{"compound": "Al4GeO8", "space_group": "C2/m", "system": "native Al interstitial (Al_i)", "method": "r²SCAN with HSE06 band edges", "unpaired electron number in the q = +3 state": 0.00, "unpaired electron number in the q = +1 state": 0.00, "unpaired electron number in the q = 0 state": 1, "unpaired electron number in the q = -1 state": 0.00}
{"compound": "HgMgSi2P4", "space_group": "I-4", "system": "missing Hg atom (VHg)", "method": "r²SCAN with HSE06 band edges", "remark": "further charges may be stable", "unpaired electron number in the q = +4 state": 0.00, "unpaired electron number in the q = +2 state": 0.00, "unpaired electron number in the q = 0 state": 0.00, "unpaired electron number in the q = -1 state": 1, "unpaired electron number in the q = -2 state": 0.00}
{"compound": "Cu2MgSiS4", "space_group": "Pmn21", "system": "P on Si's site", "method": "r²SCAN with HSE06 band edges", "unpaired electron number in the q = +1 state": 0.00, "unpaired electron number in the q = 0 state": 1, "unpaired electron number in the q = -1 state": 0.00, "unpaired electron number in the q = -2 state": 1}
{"compound": "CaSe2O5 (calcium pyroselenite)", "space_group": "Pbca", "system": "C dopant on an O site (CO), multiplicity 8, Wyckoff letter c, fractional position 0.21, 0.21, 0.01", "method": "r²SCAN with HSE06 band edges", "remark": "further charges may be stable", "unpaired electron number in the q = +4 state": 0.00, "unpaired electron number in the q = +2 state": 0.00, "unpaired electron number in the q = +1 state": 1, "unpaired electron number in the q = 0 state": 0.00, "unpaired electron number in the q = -1 state": 1, "unpaired electron number in the q = -2 state": 0.00}
{"compound": "C22H14 (pentacene)", "space_group": "P2_1", "system": "N dopant on a C site (NC), position 2a, x/a = 0.4, y/b = 0.46, z/c = 0.58", "method": "r²SCAN+rVV10 with HSE06 band edges", "unpaired electron number in the q = +1 state": 0.00, "unpaired electron number in the q = 0 state": 1}
{"compound": "Zn3(AsO4)2", "space_group": "P21/c", "system": "Co on Zn's site, site 2a at 0 0 0", "method": "r²SCAN with HSE06 band edges", "remark": "further charges may be stable", "unpaired electron number in the q = +1 state": 4, "unpaired electron number in the q = 0 state": 3}
{"compound": "V2O9Se2", "space_group": "P2_1/c", "system": "H in an interstitial position (H_i)", "method": "r²SCAN+rVV10 with HSE06 band edges", "remark": "further charges may be stable", "unpaired electron number in the q = +1 state": 0.00, "unpaired electron number in the q = 0 state": 1}
{"compound": "orthorhombic CZSiS", "system": "N dopant on a S site (NS), position 2a, x/a = 0, y/b = 0.68, z/c = 0.34", "method": "r²SCAN with HSE06 band edges", "remark": "further charges may be stable", "unpaired electron number in the q = 0 state": 1, "unpaired electron number in the q = -1 state": 0.00}
{"compound": "GeSi2O6", "space_group": "C2/c", "system": "Cl dopant on an O site (ClO), frac. coords [0.11, 0.12, 0.55], Wyckoff symbol 8f", "method": "r²SCAN with HSE06 band edges", "unpaired electron number in the q = +1 state": 0.00, "unpaired electron number in the q = 0 state": 1, "unpaired electron number in the q = -1 state": 0.00}
{"compound": "orthorhombic germanium disulphide", "system": "missing S atom (VS), Wyckoff 16b, (x, y, z) = (0.06, 0.37, 0.82)", "method": "r²SCAN+rVV10 with HSE06 band edges", "unpaired electron number in the q = +2 state": 0.00, "unpaired electron number in the q = 0 state": 0.00, "unpaired electron number in the q = -1 state": 1, "unpaired electron number in the q = -2 state": 0.00}
{"compound": "BiPdDy", "space_group": "F-43m", "system": "missing Bi atom (VBi)", "method": "r²SCAN with HSE06 band edges", "unpaired electron number in the q = +1 state": 0.00, "unpaired electron number in the q = 0 state": 1}
{"compound": "YScO3 (yttrium orthoscandate)", "space_group": "P6_3cm", "system": "Sc on the Y site (ScY), 4b position, fractional coordinates 1/3, 2/3, 0.04", "method": "r²SCAN with HSE06 band edges", "unpaired electron number in the q = +2 state": 0.00, "unpaired electron number in the q = +1 state": 1, "unpaired electron number in the q = 0 state": 0.00}
{"compound": "inverse spinel dizinc stannate", "space_group": "P4_122", "system": "missing Sn atom (VSn)", "method": "r²SCAN with HSE06 band edges", "remark": "further charges may be stable", "unpaired electron number in the q = -3 state": 1, "unpaired electron number in the q = -4 state": 0.00}
{"compound": "rhombohedral antimony(III) iodide", "system": "Li in an interstitial position (Li_i)", "method": "r²SCAN+rVV10 with HSE06 band edges", "remark": "further charges may be stable", "unpaired electron number in the q = +1 state": 0.00, "unpaired electron number in the q = 0 state": 1}
{"compound": "hexagonal delafossite copper scandium oxide", "system": "Cu on the Sc site (CuSc)", "method": "r²SCAN with HSE06 band edges", "unpaired electron number in the q = 0 state": 2, "unpaired electron number in the q = -1 state": 1, "unpaired electron number in the q = -2 state": 0.00, "unpaired electron number in the q = -4 state": 0.00}
{"compound": "Hf3O3N2", "space_group": "Cmcm", "system": "O on the N site (ON)", "method": "r²SCAN with HSE06 band edges", "remark": "further charges may be stable", "unpaired electron number in the q = +1 state": 0.00, "unpaired electron number in the q = 0 state": 1}
{"compound": "alumotantite (aluminum orthotantalate)", "system": "missing Ta atom (VTa)", "method": "r²SCAN with HSE06 band edges", "unpaired electron number in the q = 0 state": 1, "unpaired electron number in the q = -3 state": 2, "unpaired electron number in the q = -4 state": 1, "unpaired electron number in the q = -5 state": 0.00}
{"compound": "DyTb2Cs3S6", "space_group": "C2/m", "system": "missing Cs atom (VCs), Wyckoff site 4g, x = 0, y = 0.33, z = 0", "method": "r²SCAN+rVV10 with HSE06 band edges", "remark": "further charges may be stable", "unpaired electron number in the q = 0 state": 1, "unpaired electron number in the q = -1 state": 0.00}
{"compound": "spurrite Ca5Si2O11C", "system": "Li dopant on a Ca site (LiCa), atomic position 4e: 0.33, 0.01, 0.13", "method": "r²SCAN with HSE06 band edges", "remark": "further charges may be stable", "unpaired electron number in the q = 0 state": 1, "unpaired electron number in the q = -1 state": 0.00}
{"compound": "Pb6B10O21", "space_group": "P-1", "system": "Be dopant on a B site (BeB), Wyckoff position 2i (0.44, 0.57, 0.8)", "method": "r²SCAN with HSE06 band edges", "remark": "further charges may be stable", "unpaired electron number in the q = 0 state": 1, "unpaired electron number in the q = -1 state": 0.00}
{"compound": "Mg2ZnO3", "space_group": "P-3m1", "system": "Li on Zn's site", "method": "r²SCAN with HSE06 band edges", "remark": "further charges may be stable", "unpaired electron number in the q = 0 state": 1, "unpaired electron number in the q = -1 state": 0.00}
{"compound": "Sm2CoScO6", "space_group": "P21/c", "system": "O vacancy, site 4e at 0.33 0.03 0.24", "method": "r²SCAN with HSE06 band edges", "remark": "further charges may be stable", "unpaired electron number in the q = +1 state": 1, "unpaired electron number in the q = 0 state": 0.00}
{"compound": "K2TeI6", "space_group": "P21/c", "system": "interstitial H", "method": "r²SCAN+rVV10 with HSE06 band edges", "unpaired electron number in the q = +1 state": 0.00, "unpaired electron number in the q = 0 state": 1, "unpaired electron number in the q = -1 state": 0.00}
{"compound": "Au3K3Sb2", "space_group": "R-3m", "system": "Co dopant on an Au site (CoAu)", "method": "r²SCAN+rVV10 with HSE06 band edges", "unpaired electron number in the q = +1 state": 3, "unpaired electron number in the q = 0 state": 2}
{"compound": "Ti2CaO5", "space_group": "Pbam", "system": "native Ti interstitial (Ti_i)", "method": "r²SCAN with HSE06 band edges", "remark": "further charges may be stable", "unpaired electron number in the q = +4 state": 0.00, "unpaired electron number in the q = +3 state": 1, "unpaired electron number in the q = +2 state": 0.00}
{"compound": "Bi4Ni4Hf3", "space_group": "I-42m", "system": "C dopant on a Bi site (CBi), atomic position 4e: 0, 0, 0.27", "method": "r²SCAN with HSE06 band edges", "unpaired electron number in the q = +1 state": 0.00, "unpaired electron number in the q = 0 state": 1}
{"compound": "HgCdO2", "space_group": "R-3m", "system": "F on O's site", "method": "r²SCAN with HSE06 band edges", "remark": "further charges may be stable", "unpaired electron number in the q = +1 state": 0.00, "unpaired electron number in the q = 0 state": 1}
{"compound": "chalcopyrite CuBSe2", "system": "Br dopant on a Se site (BrSe)", "method": "r²SCAN with HSE06 band edges", "unpaired electron number in the q = +1 state": 0.00, "unpaired electron number in the q = 0 state": 1, "unpaired electron number in the q = -1 state": 0.00}
{"compound": "InRbCs2P2", "space_group": "Ibam", "system": "Mg dopant on an In site (MgIn)", "method": "r²SCAN+rVV10 with HSE06 band edges", "remark": "further charges may be stable", "unpaired electron number in the q = 0 state": 1, "unpaired electron number in the q = -1 state": 0.00}
{"compound": "Zn4BeS5", "space_group": "I-4m2", "system": "Li on Be's site", "method": "r²SCAN with HSE06 band edges", "remark": "further charges may be stable", "unpaired electron number in the q = 0 state": 1, "unpaired electron number in the q = -1 state": 0.00}
{"compound": "VZn2N3", "space_group": "Cmc2_1", "system": "Ni dopant on a Zn site (Ni_Zn)", "method": "r²SCAN with HSE06 band edges", "remark": "further charges may be stable", "unpaired electron number in the q = +1 state": 3, "unpaired electron number in the q = 0 state": 2, "unpaired electron number in the q = -1 state": 1}
{"compound": "stannite CZGeS", "space_group": "I-42m", "system": "Sb dopant on a Ge site (SbGe)", "method": "r²SCAN with HSE06 band edges", "unpaired electron number in the q = +1 state": 0.00, "unpaired electron number in the q = 0 state": 1, "unpaired electron number in the q = -1 state": 0.00}